compound	symmetry	method	remark	result
SnW$_{3}$	#223	DFT-HSE06	-	formation energy from the elements 0.40 eV/atom
film of fcc Ac(100) on cubic PbTiO$_{3}$(100)	-	r²SCAN+rVV10 with HSE06 band edges	this method failed a lab check: a barrier's change between two metals on one substrate	electron barrier height -0.04 eV; hole barrier height 2.74 eV
HgO$_{6}$Ta$_{2}$	#44	MACE-MPA-0 (machine-learned potential)	-	lowest optical phonon frequency at Γ (imaginary shown as negative) 33.91 cm⁻¹
Th2Si3	P6/mmm	DFT-r2SCAN	-	cell volume per atom 23.2 Å3/atom
Zr6FeZn	I4/mmm	DFT-r2SCAN	-	calculated electronic band gap 0.00 eV
Cu$_{3}$Po$_{4}$Ta	#215	r²SCAN+rVV10	with spin-orbit coupling	energy above the lowest-energy combination of other phases 51 meV per atom
Br$_{6}$HfInLi	#163	r²SCAN+rVV10	-	formation energy from the elements -1.42 eV/atom
Ba$_{2}$N$_{2}$S	#15	r²SCAN+rVV10	-	∂E$_{g}$/∂p 4.0 meV/GPa; calculated dE_g/d ln V -0.19 eV; calculated direct-gap volume deformation potential a$_{V}$ -0.23 eV; slope of ln(magnetic moment) vs. ln(volume) 0.34; bulk modulus −V(∂P/∂V) 47.7 GPa
IrMg$_{3}$	#185	DFT-r2SCAN	-	Drude plasma frequency 4.43 eV; root-mean-square Fermi velocity 6.44 ×10⁵ m/s; resistivity–mean free path product (ρλ) 17.6 ×10⁻¹⁶ Ω m²; lowest Drude plasma frequency 4.39 eV; ħω_p (max) 4.44 eV; ρλ along the most favorable axis 17.0 ×10⁻¹⁶ Ω m²
MgHgS2	Pna21	rSCAN	-	calculated direct band gap 1.789 eV
C$_{18}$H$_{13}$BF$_{2}$N$_{2}$O$_{3}$	#2	r²SCAN+rVV10 shifted to the HSE06 gap	-	refractive index in the long-wavelength limit 2.10; ε$_{inf}$ 4.41; index of refraction at 589 nm 3.72; static electronic birefringence 0.806; optical birefringence at 589 nm 3.380; direct-transition absorption onset at α = 1 × 10⁴ cm⁻¹ 2.11 eV
AgFeO$_{7}$P$_{2}$	#14	r²SCAN+U	-	AFM ordering temperature (T$_{N}$) 34 K; T$_{MF}$ 52 K; Curie–Weiss temperature -64 K; spin wave (SW) bandwidth W$_{SW}$ 6.0 meV; fastest spin-wave speed 3.7 km/s; spin-wave velocity along the slowest direction 0.87 km/s
F$_{6}$Fr$_{2}$LuTl	#225	DFT-r2SCAN	-	formation energy from the elements -3.31 eV/atom
In$_{9}$La$_{3}$Pd$_{2}$	#71	DFT-r2SCAN	-	main component V$_{zz}$ of the EFG tensor at Pd 0.75 ×10²¹ V/m²; EFG asymmetry parameter η at the Pd site 0.59; Pd quadrupolar coupling magnitude 12.0 MHz; Pd NQR frequency ν$_{NQR}$ (highest line) 3.38 MHz
La$_{3}$O$_{7}$Pu	#63	r²SCAN+U	-	mean Bader basin volume V$_{Bader}$ of La 18.8 Å3; mean Bader basin volume V$_{Bader}$ of Pu 15.2 Å3; mean Bader basin volume V$_{Bader}$ of O 15.1 Å3
NdOSbZn	#129	HSEsol	-	formation energy from the elements -1.82 eV/atom